Formula; Symmetry; Theory; Result
LiCo2Ga; I4/mmm; DFT-r2SCAN; "cell volume V 93.44 Å³; number of formula units Z 2"
Rh2Pt6Zn; C2/m; DFT-r2SCAN; "unit cell volume 265.9 Å³; number of formula units Z 2"